Calculated properties

Mn3FeIr2 in Amm2
functional: r2SCAN
incompressibility: 166 GPa